{"formula": "Na2ZnAc2S5", "sg": "P63mc", "xc": "r2SCAN+rVV10", "unit-cell volume (Z = 2) [Å³]": 513.2, "volume per atom [Å³]": 25.66}